Hf2ZrSnO8 (space group P-42m) | Hartree-Fock | cell volume: 133.2 Å³ | number of formula units Z: 1 | volume per atom: 11.10 Å³